First-principles data

Within r2SCAN+rVV10, Ca₅Ga₂As₆ (Pbam) is found to have a conventional cell volume (26 atoms) of 612.8 Å³ and a volume per atom of 23.57 Å³.
Within r2SCAN, LiO₂ (P6₃/mmc) is found to have a volume of the conventional unit cell (6 atoms) of 53.88 Å³ and a volume per atom of 8.980 Å³.